Computed values

When cubic CaYMgIn intermetallic (F-43m) is calculated with DFT-r2SCAN (remark: metallic, and in good metals electrons carry most of the heat), the bulk modulus divided by modulus of rigidity is 1.49, the longitudinal speed of sound is 4.52 km/s, the transverse acoustic velocity is 2.69 km/s, the average sound velocity is 2.98 km/s, the Debye temperature is 293 K and the κL,min is 0.60 W/(m·K).
When rhombohedral ordered CuTe0.5Se0.5 (R3m) is calculated with DFT-HSE06, the calculated energy band gap is 0.0 eV.
We ran DFT-HSE06 on the random-alloy phase of GdAlxSc1−xO3 (x = 0.375) (Pnma) and found that its calculated energy band gap is 6.3 eV.
When orthorhombic scandium sulfide Sc2S3 (Immm) is calculated with DFT (LDA), the lowest zone-centre optic mode frequency (negative when imaginary) is 118.3 cm⁻¹.